Computed values

Q: What does MACE-MPA-0 (machine-learned potential) give for GaScCu2O4 (P-6m2) ((2,2) superlattice)?
A: The arithmetic mean of the Voigt and Reuss shear moduli is 45.63 GPa, the aggregate Young's modulus Y (VRH) is 122.7 GPa, the VRH Poisson's ratio is 0.344, the longitudinal wave velocity of the polycrystalline aggregate is 6.121 km s⁻¹, the polycrystalline shear wave velocity is 2.985 km s⁻¹ and the θ_D from the mean sound velocity is 431.4 K.